Computed values

Calculations on Mg2Mn3CrS8 in C2/m with HSE yield a calculated bandgap energy of 0.00 eV.
With HSE, we obtain for PbCdCl4 in C2/m a calculated bandgap energy of 4.47 eV.
Calculations on PdCo$_{2}$PtSn$_{2}$ in P3m1, No. 156 (cell parameters taken from PdCo$_{2}$PtGe$_{2}$) with HSE12s yield a calculated bandgap energy of 0.00 eV.
Calculations on ZrPbO$_{4}$ in I4$_{1}$md, No. 109 with evGW0@r2SCAN yield a calculated bandgap energy of 1.86 eV.
In the lab, SiC (P63mc) shows a band gap of 2.86 eV (8H, indirect, exciton gap). With HISS, we obtain for 8H-SiC in P63mc a calculated bandgap energy of 3.18 eV.
Calculations on RhIr$_{8}$ in I4/mmm, No. 139 with r²SCAN yield a calculated bandgap energy of 0.00 eV.
With r²SCAN, we obtain for Pt$_{3}$Rh in Pm-3m, No. 221 a calculated bandgap energy of 0.00 eV.
In the lab, CrTe (B8_1 (NiAs type), P63/mmc) shows a band gap of 0 eV (metallic, no gap). With optB86b-vdW, we obtain for CrTe in I-4m2 (remark: not the ground state) a calculated bandgap energy of 0.00 eV.
With r²SCAN, we obtain for Y12Fe6Ga in Im-3 a calculated bandgap energy of 0.00 eV.
With HSE, we obtain for Cs$_{4}$NaNp$_{3}$O$_{12}$ in Immm, No. 71 a calculated bandgap energy of 2.78 eV.
With HSE, we obtain for YBiO$_{2}$S in P3m1, No. 156 a calculated bandgap energy of 3.32 eV.
With HSE, we obtain for CuTiSnS$_{4}$ in Imma, No. 74 a calculated bandgap energy of 0.00 eV.
With r²SCAN, we obtain for MnTi$_{3}$Te$_{6}$ in R-3, No. 148 a calculated bandgap energy of 0.00 eV.
Calculations on La2FeGaC in P4/mmm with HSE yield a calculated bandgap energy of 0.00 eV.
Calculations on K$_{3}$Nd$_{3}$PaS$_{8}$ in R-3m, No. 166 with r2SCAN+rVV10 (remark: 4f levels left out) yield a calculated bandgap energy of 0.38 eV.
With r2SCAN+rVV10, we obtain for Cs$_{2}$La$_{2}$Te$_{3}$S in P3m1, No. 156 a calculated bandgap energy of 1.83 eV.
With HSE, we obtain for Mg$_{6}$IrRh$_{2}$Cu$_{3}$ in C2/m, No. 12 a calculated bandgap energy of 0.00 eV.
Calculations on Zn2PbSe4 in I-42m with HSE yield a calculated bandgap energy of 0.35 eV.
With r2SCAN+U, we obtain for YCr$_{3}$O$_{9}$ in P1, No. 1 a calculated bandgap energy of 0.80 eV.
With HSE, we obtain for Sr$_{2}$Ir$_{3}$InSn$_{4}$ in P-4m2, No. 115 a calculated bandgap energy of 0.00 eV.
With HSE, we obtain for Mg2STe in Pmc21 a calculated bandgap energy of 3.01 eV.
Calculations on Ge$_{4}$Se$_{3}$Te in Pm, No. 6 (+1.6% [010] uniaxial strain, lateral dimensions fixed) with evGW@r2SCAN yield a calculated bandgap energy of 1.22 eV.
With HSE, we obtain for Zn$_{2}$CrO$_{4}$ in Imma, No. 74 a calculated bandgap energy of 1.22 eV.
With WC, we obtain for WMoAgAl$_{9}$ in P312, No. 149 a calculated bandgap energy of 0.00 eV.